First-principles data

A neutral vacant Ca site (site 1 of 2) in Ca$_2$PtSi [R3m] (28-atom supercell, referenced to the pure elements) was studied in HSE06 (remark: doubtful: it includes the strain energy of another functional's geometry), where its formation energy equals 2.46 eV.
Within PBEsol+U, LiEuAsS3 [P21/c] is found to have a strongest infrared line of 307 cm-1, a strongest infrared line's intensity of 428 km/mol, a total infrared intensity of 2224 km/mol and a highest polar longitudinal frequency of 393 cm-1.
Within r2SCAN, Nb$_5$Te$_4$ [I4/m] (+1% uniaxial deformation along [001]) is found to have a mean transverse strain of -0.263 %.
Within r2SCAN, Y$_3$Au$_4$Zn$_2$ [Amm2] is found to have a wavelength (dip in reflectance) of 650 nm and a reflectance (dip in reflectance) of 46 %.
Within r2SCAN, Zr2CuAs4 [P-4m2] (-0.75% biaxial strain in the (001) plane) is found to have a volume of 18.4 Å³/atom.
Valence-band holes in ordered Sc$_{0.25}$Al$_{0.75}$N [Cm] was studied in r2SCAN+SOC, where its highest power factor over relaxation time (300 K) equals 18 ×10¹⁰ W/(m K² s), its highest power factor over relaxation time (600 K) equals 29 ×10¹⁰ W/(m K² s) and its highest power factor over relaxation time (900 K) equals 31 ×10¹⁰ W/(m K² s).
Sr$_3$Ir$_2$Ge$_3$ [Cmcm] was studied in r2SCAN, where its states at Fermi level with spin-orbit coupling equals 0.49 per eV per atom.
HgIn$_4$P$_4$S [R3m] was studied in HSE06+SOC, where its undoped conductivity over relaxation time (a, 600 K) equals 4.3e-05 ×10¹⁸ per Ω m s, its undoped conductivity over relaxation time (a, 900 K) equals 0.0034 ×10¹⁸ per Ω m s, its undoped conductivity over relaxation time (c, 600 K) equals 4.3e-05 ×10¹⁸ per Ω m s and its undoped conductivity over relaxation time (c, 900 K) equals 0.0035 ×10¹⁸ per Ω m s.
Within r2SCAN, VMn2Co5 [I4/mmm] is found to have a log moment slope with log volume of 0.78 and a hydrostatic bulk modulus of 166 GPa.
YbPdGa [Pnma] was studied in r2SCAN, where its elastic constant (C44) equals 40.5 GPa, its elastic constant (C55) equals 24.7 GPa and its elastic constant (C66) equals 13.3 GPa.
NpTaO$_5$ [C2/c] was studied in r2SCAN, where its formation energy equals -3.21 eV/atom.
Within r2SCAN, SrWN3 [P1] (at 600 K) is found to have a cubic forces at classical thermal displacements percent of harmonic of 20, a four phonon percent of heat carrying phonons scattering of 13 and a tunnelling percent of conductivity of 9.